DFT results

| Compound | Symmetry | Case | Theory | Remark | Result |
|---|---|---|---|---|---|
| Cd2Mg5Se7 | R3m | - | PBEsol | - | effective mass of electrons 0.15 mₑ |
| Cd2Zn3SSe4 | R3m | -4.5% biaxial strain in the (11-20) plane | PBEsol | without LO-TO splitting | highest phonon wavenumber at q = 0 (without LO–TO splitting) 336 cm-1 |
| Cr3GaC2 | P6_3/mmc | - | r²SCAN | - | K_0 150 GPa |
| BeThN2 | Pnma | neutral N vacancy, N-rich | r²SCAN | - | E_f 3.9 eV |
| Ag2CuSnS4 | I-4 | - | r²SCAN | - | density of states at the Fermi level 0.65 per eV per atom |
| Mn3NiP2 | Pmc2_1 | - | r²SCAN | - | elastic constant C44 73.4 GPa; elastic constant C55 60.7 GPa; elastic constant C66 71.4 GPa |
| MnSb2Se4 | C2/m | - | r2SCAN+rVV10 | - | effective mass of electrons 0.36 mₑ |
| Sr2FeO3 | Immm | - | r2SCAN+U and HSE06 | - | highest polar LO phonon frequency 658 cm-1 |
| C10H14ClN5O4 | P2_1/m | - | r2SCAN+rVV10 | - | conduction-band effective mass at 13° from [10−1] 6.2 mₑ; conduction-band effective mass at 5° from [101] 11 mₑ |
| CuTa2O6 | Immm | tungsten on the tantalum site, substitution level 1/8 | r2SCAN+D3(BJ)-ATM | - | M_tot per cell 3 μB; maximum local spin moment 0.554 μB |
| Fe5Ni6Rh | Cmmm | - | r²SCAN | - | mean atomic volume 11 Å^3/atom |
| La2Ag3AuGa4 | P-4m2 | - | r²SCAN | - | Re ε_r at 633 nm wavelength -8.9; dielectric loss factor ε″ at 633 nm wavelength 14 |
| La2NSeF | C2/m | (010) facet, 8.1 Å slab | PBEsol | - | CBM depth below vacuum 2.1 eV |
| wurtzite ZnS | P6_3mc | wavelength: 355, thickness: 2000, diameter: 50, bias: 3, gap: HSE06, bands: semilocal, hole mobility: 280 | HSE06, without spin-orbit coupling | with an input set by hand | calculated photodiode E_g 3.53 eV |
| Nd2MgIrO6 | P21/c | - | r²SCAN | - | ΔH_f -2.7 eV/atom |
| La4CoPt | C2/c | - | r²SCAN | - | mean La Bader volume 27.8 Å^3; mean Co Bader volume 29.0 Å^3; mean Pt Bader volume 38.1 Å^3 |